DFT results

CdCaP [C2/m] was studied in GGA-PBEsol, where its incompressibility equals 57 GPa.
Within r²SCAN+rVV10 with HSE06 band edges, S vacancy in MgCd2Se2S [Cmc21] (in the growth that favours it most) (remark: further charges may be stable) is found to have an E_f(q = +2, E_F = E_VBM) of -0.70 eV, an E_f(q = +1, E_F = E_VBM) of 0.77 eV and an E_f(q = 0, E_F = E_VBM) of 1.53 eV.
MoNpCa2O6 [P21/c] was studied in r²SCAN+U, where its minimum Mo–O interatomic distance equals 2.12 Å, its minimum Np–O interatomic distance equals 2.14 Å and its minimum Ca–O interatomic distance equals 2.32 Å.
Within r²SCAN, pentaniobium trisilicide [P63/mcm] is found to have a R at λ = 450 nm of 49 %, a R at λ = 550 nm of 56 %, a R at λ = 633 nm of 57 % and a R at λ = 650 nm of 56 %.
Within optPBE-vdW, Zr substituting for La in LaAg3Zn2 [P63/mmc] (1 in 6) is found to have a density of states within about 0.4 eV of the Fermi energy of 0.476 states/eV per atom.
an InGaSb2(100) [zincblende (110)]/orthorhombic CaSnO3(100) stack was studied in r²SCAN+rVV10 with HSE06 band edges, where its valence-band offset (InGaSb2 minus CaSnO3) equals 2.80 eV and its conduction-band offset (InGaSb2 minus CaSnO3) equals -1.29 eV.
Cu2KRbC4 [P-4m2] (at 6 GPa) was studied in MGGAC, where its electron effective mass m* equals 0.29 m_e.
Within r²SCAN, Sc5Ru [C2/m] is found to have a mean Sc Bader volume of 19.5 Å³ and a mean Ru Bader volume of 36.0 Å³.